According to r2SCAN+rVV10 with HSE06 band edges, Mg2Ge(111)/GaAs(111)B, fit 2 has a valence band offset (Mg2Ge relative to GaAs) of -0.468 eV and a conduction band offset (Mg2Ge relative to GaAs) of -1.35 eV.